First-principles data

Task: estimate the HSE06 result for a C substitutional on O (C_{O}) in amorphous Al40O60 (at.%) (remark: this method missed its lab check; a learned potential made the glass).
Answer: standard deviation of the site distribution of vertical levels for the +2 to +1 transition, referenced to the valence band top 0.23 eV, standard deviation of the site distribution of vertical levels for the +1 to +2 transition, referenced to the valence band top 0.33 eV, standard deviation of the site distribution of vertical levels for the -1 to 0 transition, referenced to the valence band top 0.32 eV and standard deviation of the site distribution of vertical levels for the -2 to -1 transition, referenced to the valence band top 0.83 eV

Q: What does HSE06 give for a vacant O site (Va_{O}) in amorphous Zr33.33O66.67 (at.%) (remark: this method missed its lab check; a learned potential made the glass; only 2 of 12 sites gave a value)?
A: The standard deviation of the site distribution of vertical levels for the 0 to -1 transition, referenced to the valence band top is 0.03 eV and the standard deviation of the site distribution of vertical levels for the -1 to -2 transition, referenced to the valence band top is 0.11 eV.

Q: What does HSE06 give for electrons trapped by the film itself in amorphous GeO2 (remark: this method missed its lab check; a learned potential made the glass; often inside a band)?
A: The standard deviation of the site distribution of vertical levels for the -1 to -2 transition, referenced to the valence band top is 0.16 eV.

Task: estimate the HSE06 result for interstitial C in amorphous La2Si2O7 (remark: this method missed its lab check; a learned potential made the glass).
Answer: standard deviation of the site distribution of vertical levels for the -4 to -3 transition, referenced to the valence band top 0.41 eV

Task: estimate the HSE06 result for an Au substitutional on Si (Au_{Si}) in amorphous N57.14Si42.86 (remark: this method missed its lab check in oxides; a learned potential made the glass).
Answer: standard deviation of the site distribution of vertical levels for the 0 to -1 transition, referenced to the valence band top 0.83 eV, standard deviation of the site distribution of vertical levels for the -1 to -2 transition, referenced to the valence band top 0.82 eV, standard deviation of the site distribution of vertical levels for the -2 to -1 transition, referenced to the valence band top 0.70 eV, standard deviation of the site distribution of vertical levels for the -2 to -3 transition, referenced to the valence band top 0.79 eV and standard deviation of the site distribution of vertical levels for the -3 to -2 transition, referenced to the valence band top 0.34 eV

Task: estimate the HSE06 result for a Cr substitutional on Si (Cr_{Si}) in amorphous Na22.22Si22.22O55.56 (at.%) (remark: this method missed its lab check; a learned potential made the glass; HSE06 spreads holes too much in silica; only 2 of 6 sites gave a value).
Answer: standard deviation of the site distribution of vertical levels for the +2 to +1 transition, referenced to the valence band top 0.19 eV and standard deviation of the site distribution of vertical levels for the +1 to +2 transition, referenced to the valence band top 0.01 eV

Q: What does HSE06 give for a Bi substitutional on Y (Bi_{Y}) in amorphous Y40O60 (at.%) (remark: this method missed its lab check; a learned potential made the glass; only 3 of 6 sites gave a value)?
A: The standard deviation of the site distribution of vertical levels for the 0 to -1 transition, referenced to the valence band top is 0.26 eV.

Task: estimate the HSE06 result for a Pt substitutional on Al (Pt_{Al}) in amorphous Zr18.18Al18.18O63.64 (at.%) (remark: this method missed its lab check; a learned potential made the glass).
Answer: standard deviation of the site distribution of vertical levels for the -3 to -2 transition, referenced to the valence band top 0.34 eV